DFT results

## CdThBr<sub>6</sub> (R-3)
r²SCAN+D4 results
mass per unit volume: 5.19 g/cm³

## BaAg<sub>5</sub> (P6/mmm)
DFT-r2SCAN results
mass per unit volume: 8.25 g/cm³
decomposition energy ΔE<sub>d</sub> (compound minus competing phases): -10 meV atom⁻¹
cohesive energy (E<sub>coh</sub>): 2.89 eV/atom
electronic density of states at the Fermi level N(E<sub>F</sub>): 0.55 per eV per atom

## CaIrSb (F-43m)
DFT-r2SCAN results
mass per unit volume: 8.46 g/cm³
decomposition energy ΔE<sub>d</sub> (compound minus competing phases): 281 meV atom⁻¹
cohesive energy (E<sub>coh</sub>): 4.42 eV/atom
electronic density of states at the Fermi level N(E<sub>F</sub>): 0.88 per eV per atom

## NaTlO (Pnma)
r²SCAN+rVV10 results
mass per unit volume: 7.02 g/cm³
cohesive energy (E<sub>coh</sub>): 3.21 eV/atom

## Mn2RhGa (Pmmn)
DFT-r2SCAN results
mass per unit volume: 8.28 g/cm³
decomposition energy ΔE<sub>d</sub> (compound minus competing phases): 43 meV atom⁻¹
cohesive energy (E<sub>coh</sub>): 4.07 eV/atom
electronic density of states at the Fermi level N(E<sub>F</sub>): 0.39 per eV per atom

## Rb<sub>2</sub>CuVS<sub>4</sub> (Fddd)
r²SCAN+rVV10 results
mass per unit volume: 3.32 g/cm³
decomposition energy ΔE<sub>d</sub> (compound minus competing phases): -22 meV atom⁻¹
cohesive energy (E<sub>coh</sub>): 4.09 eV/atom

## monoclinic aluminum niobate (C2/m)
DFT-r2SCAN results
mass per unit volume: 4.33 g/cm³
decomposition energy ΔE<sub>d</sub> (compound minus competing phases): -27 meV atom⁻¹
cohesive energy (E<sub>coh</sub>): 6.66 eV/atom

## ditantalum nitride (Ta<sub>2</sub>N) (P-3m1)
DFT-r2SCAN results
mass per unit volume: 15.59 g/cm³
decomposition energy ΔE<sub>d</sub> (compound minus competing phases): 122 meV atom⁻¹
cohesive energy (E<sub>coh</sub>): 7.81 eV/atom
electronic density of states at the Fermi level N(E<sub>F</sub>): 0.37 per eV per atom
observed: Ta2N (P63/mmc): cohesive energy 7.98 eV per atom (atomization enthalpy at 298 K, thermochemical cycle); Ta2N (hexagonal): density 15.81 g/cm³

## CaAu<sub>6</sub>Si<sub>2</sub> (I4/mmm)
DFT-r2SCAN results
mass per unit volume: 12.87 g/cm³
decomposition energy ΔE<sub>d</sub> (compound minus competing phases): -26 meV atom⁻¹
cohesive energy (E<sub>coh</sub>): 3.87 eV/atom
electronic density of states at the Fermi level N(E<sub>F</sub>): 0.31 per eV per atom

## OsPdPt<sub>7</sub>Pb (I4/mmm)
DFT-r2SCAN results
mass per unit volume: 19.62 g/cm³
cohesive energy (E<sub>coh</sub>): 5.52 eV/atom
electronic density of states at the Fermi level N(E<sub>F</sub>): 0.795 per eV per atom

## lead sulfide (PbS) (Immm)
DFT-r2SCAN results
mass per unit volume: 6.98 g/cm³
decomposition energy ΔE<sub>d</sub> (compound minus competing phases): 31 meV atom⁻¹
cohesive energy (E<sub>coh</sub>): 3.52 eV/atom
observed: PbS (Fm-3m): cohesive energy 574.2 kJ/mol (298 K); PbS (cubic, Fm-3m): density 7500 kg/m³ (299 K)

## Pd<sub>3</sub>V<sub>2</sub>F<sub>12</sub> (R-3)
r²SCAN+U results
mass per unit volume: 4.84 g/cm³

## Ag3Au3InSn (P-6m2), 1 + 1 superlattice
DFT-r2SCAN results
mass per unit volume: 12.73 g/cm³
mean nearest-neighbor separation: 2.924 angstrom
unit-cell edge length a: 6.065 angstrom
c-axis lattice parameter: 4.702 angstrom
average distance from Sn to its 12 nearest neighbors: 2.990 angstrom
average distance from In to its 12 nearest neighbors: 2.989 angstrom

## Na<sub>5</sub>NiO<sub>4</sub> (Pmmn)
DFT-r2SCAN results
mass per unit volume: 2.85 g/cm³
cohesive energy (E<sub>coh</sub>): 3.51 eV/atom

## ordered SrTe<sub>0.5</sub>S<sub>0.5</sub> (R-3m)
DFT-r2SCAN results
mass per unit volume: 4.30 g/cm³
decomposition energy ΔE<sub>d</sub> (compound minus competing phases): 43 meV atom⁻¹
cohesive energy (E<sub>coh</sub>): 4.41 eV/atom

## Na<sub>2</sub>Pb<sub>3</sub> (P4<sub>1</sub>32), non-spin-polarized
DFT-r2SCAN results
mass per unit volume: 7.73 g/cm³
cohesive energy (E<sub>coh</sub>): 2.29 eV/atom
electronic density of states at the Fermi level N(E<sub>F</sub>): 0.331 per eV per atom